dicalcium stannide (Pnma, orthorhombic) was studied in r2SCAN, where its average LO phonon energy equals 20 meV. S4SeZn5 (P3m1, trigonal) was studied in r2SCAN, where its average LO phonon energy equals 40 meV. SSeZn2 (P-4m2, tetragonal) was studied in r2SCAN, where its average LO phonon energy equals 37 meV. Within r²SCAN+rVV10 and r²SCAN, Cd3ZnTe4 (P-43m) is found to have an average LO phonon energy of 21 meV. AlInLa2O6 (P2_1/c, monoclinic) was studied in r2SCAN, where its average LO phonon energy equals 66 meV. Cu3TeS3F (R3m) was studied in r2SCAN, where its average LO phonon energy equals 20 meV. Within r2SCAN, Ba2YAg5S6 (C2/m) is found to have an average LO phonon energy of 28 meV. CaH4N12P6 (Cmce, orthorhombic) was studied in r2SCAN, where its average LO phonon energy equals 86 meV. N3Sr2Ta (C2/c, monoclinic) was studied in r2SCAN, where its average LO phonon energy equals 47 meV. P2Rb2S6 (Immm, orthorhombic) was studied in r²SCAN+rVV10 and r²SCAN, where its average LO phonon energy equals 23 meV. rhombohedral cesium germanium trichloride was studied in r²SCAN+rVV10 and r²SCAN, where its average LO phonon energy equals 25 meV. Within r2SCAN, BiCu2LaO2Se2 (P4mm, tetragonal) is found to have an average LO phonon energy of 27 meV.